Computed values

Q: What does r2SCAN+rVV10 give for Hf2ZrSe6 [C2/m]?
A: The average QTAIM atomic volume of Hf is 13.0 Å3, the average QTAIM atomic volume of Zr is 13.2 Å3 and the average QTAIM atomic volume of Se is 32.5 Å3.

Q: What does r²SCAN give for Zn17AgY [R3m]?
A: The average Bader charge of Y is 1.61 e, the average Bader charge of Ag is -0.19 e and the average Bader charge of Zn is -0.08 e.

Task: estimate the GGA-PBEsol result for MnGaLi2Se4 [P2/m] (spins ferromagnetic).
Answer: density of states N(E) averaged over approximately E_F ± 0.4 eV 0.294 states/eV per atom, spin polarization near E_F 26.07 % and maximum atom-resolved spin moment 3.405 Bohr magnetons

Task: estimate the r²SCAN result for a RuHf16Zn15O48(110) slab [P1] (remark: may be polar).
Answer: γ_surf 1.6 J/m²